We ran HSE06 on Sr₆Te₃S₂Se in #5 and found that its cell volume V is 792.8 Å³, its number of formula units Z is 2 and its volume per atom is 33.03 Å³. When InNbOF₄ in #14 is calculated with r²SCAN+rVV10, the volume of the unit cell (28 atoms) is 441.3 Å³ and the volume per atom is 15.76 Å³.